Calculated properties

We ran DFT-PBEsol on In₂Ga₂P₃As (Cmm2) (remark: without LO-TO splitting) and found that its highest optical phonon frequency at Γ is 333 cm-1.
We ran PET-MAD-S 1.6 (machine-learned potential) on HfSnGe₂O₈ (Imm2) (remark: without LO-TO splitting) and found that its highest optical phonon frequency at Γ is 846 cm-1.
When MoPd8 (I4/mmm) is calculated with MACE-MPA-0 (machine-learned potential) (remark: without LO-TO splitting), the highest optical phonon frequency at Γ is 187 cm-1.
When ordered Hf₀.₅Ti₀.₅Au (P4mm) (-1.5% biaxial strain in the (001) plane) is calculated with DFT-PBEsol (remark: without LO-TO splitting), the highest optical phonon frequency at Γ is 257 cm-1.
We ran DFT-PBEsol on SrSc2TiO6 (P-3m1) (remark: without LO-TO splitting) and found that its highest optical phonon frequency at Γ is 787 cm-1.
We ran DFT-r2SCAN on B20 RuGe (P2₁3) (remark: without LO-TO splitting) and found that its highest optical phonon frequency at Γ is 298 cm-1.
We ran DFT-r2SCAN on FrLuTe₂ (P6₃/mmc) (remark: without LO-TO splitting) and found that its highest optical phonon frequency at Γ is 154 cm-1.
We ran r2SCAN+U+rVV10 on In₂CrTiF₈ (P1̄) (remark: without LO-TO splitting) and found that its highest optical phonon frequency at Γ is 567 cm-1.
When Hf₄NiGa (I422) is calculated with DFT-PBEsol (remark: without LO-TO splitting), the highest optical phonon frequency at Γ is 249 cm-1.
We ran BEEF-vdW on TiTaCSe2 (P3m1) (remark: without LO-TO splitting) and found that its highest optical phonon frequency at Γ is 550 cm-1.
When Mo₂Cr₃ (I4/mmm) is calculated with SevenNet-0 (machine-learned potential) (remark: without LO-TO splitting), the highest optical phonon frequency at Γ is 237 cm-1.
When TiNbSiC (P3̄m1) is calculated with PET-OMat-S (machine-learned potential) (remark: without LO-TO splitting), the highest optical phonon frequency at Γ is 623 cm-1.
We ran r2SCAN+D3(BJ) on C₁₈Br₆ (Fdd2) (remark: without LO-TO splitting) and found that its highest optical phonon frequency at Γ is 2216 cm-1.
We ran BEEF-vdW on Zn₂ScPd₂ (C2/m) (remark: without LO-TO splitting) and found that its highest optical phonon frequency at Γ is 216 cm-1.
We ran r2SCAN+rVV10 on Ba2HgS3 (Pnma) (remark: without LO-TO splitting) and found that its highest optical phonon frequency at Γ is 290 cm-1.
We ran PET-OMat-S (machine-learned potential) on In₂Ga₂PSb₃ (P3m1) (remark: without LO-TO splitting) and found that its highest optical phonon frequency at Γ is 286 cm-1.